Calculated properties

Formula & Symmetry & Functional & Remark & Result \\
\hline
Hf2ZrPt4Sb4 & I-42m & r2SCAN meta-GGA & signs depend on the cell's orientation & lattice-mediated part of the Pockels coefficient r$_{41}$ -0.62 pm/V; lattice-mediated part of the Pockels coefficient r$_{63}$ -0.59 pm/V \\
Sn$_2$IF$_3$ & No. 20 & r2SCAN meta-GGA & signs depend on the cell's orientation & lattice-mediated part of the Pockels coefficient r$_{41}$ -2.89 pm/V; lattice-mediated part of the Pockels coefficient r$_{52}$ -0.80 pm/V; lattice-mediated part of the Pockels coefficient r$_{63}$ 0.09 pm/V \\
TaY$_3$O$_7$ & No. 20 & r2SCAN meta-GGA & signs depend on the cell's orientation & lattice-mediated part of the Pockels coefficient r$_{41}$ 0.68 pm/V; lattice-mediated part of the Pockels coefficient r$_{63}$ -0.62 pm/V; lattice-mediated part of the Pockels coefficient r$_{52}$ -0.05 pm/V \\
orthorhombic BaSrZnP₂ & Cmc2₁ & r2SCAN and r2SCAN+rVV10 & signs depend on the cell's orientation & lattice-mediated part of the Pockels coefficient r$_{33}$ 1.64 pm/V; lattice-mediated part of the Pockels coefficient r$_{23}$ -1.35 pm/V; lattice-mediated part of the Pockels coefficient r$_{13}$ -0.57 pm/V; lattice-mediated part of the Pockels coefficient r$_{51}$ -0.43 pm/V; lattice-mediated part of the Pockels coefficient r$_{42}$ -0.65 pm/V \\
α-hafnium tungstate & - & r2SCAN meta-GGA & signs depend on the cell's orientation & lattice-mediated part of the Pockels coefficient r$_{41}$ -0.44 pm/V \\
half-Heusler FeTaSb & - & r2SCAN meta-GGA & signs depend on the cell's orientation & lattice-mediated part of the Pockels coefficient r$_{41}$ -0.93 pm/V \\
indium sulphide & No. 8 & r2SCAN and r2SCAN+rVV10 & signs depend on the cell's orientation & lattice-mediated part of the Pockels coefficient r$_{62}$ 19.1 pm/V; lattice-mediated part of the Pockels coefficient r$_{11}$ 6.83 pm/V; lattice-mediated part of the Pockels coefficient r$_{21}$ 5.40 pm/V; lattice-mediated part of the Pockels coefficient r$_{31}$ 1.50 pm/V; lattice-mediated part of the Pockels coefficient r$_{53}$ -0.04 pm/V; lattice-mediated part of the Pockels coefficient r$_{23}$ -1.78 pm/V \\
indium(II) telluride & No. 187 & r2SCAN and r2SCAN+rVV10 & signs depend on the cell's orientation & lattice-mediated part of the Pockels coefficient r$_{22}$ 0.32 pm/V \\
InMg$_2$BiO$_6$ & No. 146 & r2SCAN meta-GGA & signs depend on the cell's orientation & lattice-mediated part of the Pockels coefficient r$_{13}$ 3.09 pm/V; lattice-mediated part of the Pockels coefficient r$_{11}$ -0.28 pm/V; lattice-mediated part of the Pockels coefficient r$_{33}$ 1.51 pm/V; lattice-mediated part of the Pockels coefficient r$_{22}$ 0.14 pm/V; lattice-mediated part of the Pockels coefficient r$_{41}$ 0.14 pm/V; lattice-mediated part of the Pockels coefficient r$_{51}$ 0.26 pm/V \\
TbKP$_4$O$_{12}$ & No. 4 & r2SCAN meta-GGA & signs depend on the cell's orientation & lattice-mediated part of the Pockels coefficient r$_{43}$ -0.58 pm/V; lattice-mediated part of the Pockels coefficient r$_{32}$ -0.45 pm/V; lattice-mediated part of the Pockels coefficient r$_{22}$ -0.54 pm/V; lattice-mediated part of the Pockels coefficient r$_{41}$ 0.10 pm/V; lattice-mediated part of the Pockels coefficient r$_{12}$ -0.09 pm/V; lattice-mediated part of the Pockels coefficient r$_{52}$ 0.04 pm/V \\
NbTaLi$_2$O$_6$ & No. 146 & r2SCAN meta-GGA & signs depend on the cell's orientation & lattice-mediated part of the Pockels coefficient r$_{33}$ 23.4 pm/V; lattice-mediated part of the Pockels coefficient r$_{51}$ 13.7 pm/V; lattice-mediated part of the Pockels coefficient r$_{13}$ 8.00 pm/V; lattice-mediated part of the Pockels coefficient r$_{22}$ 3.90 pm/V; lattice-mediated part of the Pockels coefficient r$_{11}$ -0.49 pm/V; lattice-mediated part of the Pockels coefficient r$_{41}$ 0.01 pm/V \\
sulvanite Cu3NbSe4 & P-43m & r2SCAN meta-GGA & signs depend on the cell's orientation & lattice-mediated part of the Pockels coefficient r$_{41}$ -0.12 pm/V \\
MgBa$_2$SbAs & No. 36 & r2SCAN and r2SCAN+rVV10 & signs depend on the cell's orientation & lattice-mediated part of the Pockels coefficient r$_{23}$ 2.14 pm/V; lattice-mediated part of the Pockels coefficient r$_{42}$ 1.40 pm/V; lattice-mediated part of the Pockels coefficient r$_{33}$ -1.82 pm/V; lattice-mediated part of the Pockels coefficient r$_{13}$ 1.03 pm/V; lattice-mediated part of the Pockels coefficient r$_{51}$ 0.12 pm/V \\
Ge(BF4)2 & C2 & r2SCAN and r2SCAN+rVV10 & signs depend on the cell's orientation & lattice-mediated part of the Pockels coefficient r$_{61}$ 6.37 pm/V; lattice-mediated part of the Pockels coefficient r$_{41}$ -5.37 pm/V; lattice-mediated part of the Pockels coefficient r$_{43}$ 5.35 pm/V; lattice-mediated part of the Pockels coefficient r$_{63}$ -2.45 pm/V; lattice-mediated part of the Pockels coefficient r$_{32}$ 1.73 pm/V; lattice-mediated part of the Pockels coefficient r$_{22}$ 2.00 pm/V \\
Mg3CrN4 & Pmn21 & r2SCAN meta-GGA & signs depend on the cell's orientation & lattice-mediated part of the Pockels coefficient r$_{23}$ 0.29 pm/V; lattice-mediated part of the Pockels coefficient r$_{33}$ -0.99 pm/V; lattice-mediated part of the Pockels coefficient r$_{42}$ 0.34 pm/V; lattice-mediated part of the Pockels coefficient r$_{13}$ 0.03 pm/V; lattice-mediated part of the Pockels coefficient r$_{51}$ 0.20 pm/V \\
KIO2F2 & Pca21 & r2SCAN meta-GGA & signs depend on the cell's orientation & lattice-mediated part of the Pockels coefficient r$_{33}$ 3.58 pm/V; lattice-mediated part of the Pockels coefficient r$_{42}$ 1.15 pm/V; lattice-mediated part of the Pockels coefficient r$_{13}$ 0.82 pm/V; lattice-mediated part of the Pockels coefficient r$_{23}$ -0.01 pm/V; lattice-mediated part of the Pockels coefficient r$_{51}$ 0.31 pm/V \\
PtSrTeO$_6$ & No. 149 & r2SCAN meta-GGA & signs depend on the cell's orientation & lattice-mediated part of the Pockels coefficient r$_{22}$ 0.00 pm/V; lattice-mediated part of the Pockels coefficient r$_{41}$ -0.07 pm/V \\
Zn3B7O13Cl & R3c & r2SCAN meta-GGA & signs depend on the cell's orientation & lattice-mediated part of the Pockels coefficient r$_{33}$ -0.65 pm/V; lattice-mediated part of the Pockels coefficient r$_{22}$ 0.08 pm/V; lattice-mediated part of the Pockels coefficient r$_{13}$ 0.16 pm/V; lattice-mediated part of the Pockels coefficient r$_{51}$ 0.11 pm/V \\
SnGeO$_4$ & No. 109 & r2SCAN meta-GGA & signs depend on the cell's orientation & lattice-mediated part of the Pockels coefficient r$_{33}$ 0.16 pm/V; lattice-mediated part of the Pockels coefficient r$_{13}$ 0.20 pm/V; lattice-mediated part of the Pockels coefficient r$_{51}$ 0.04 pm/V \\